formula; method; cell volume V (hexagonal axes, 24 atoms) [Å³]
R8 Ge; GFN1-xTB (tight binding); 538.2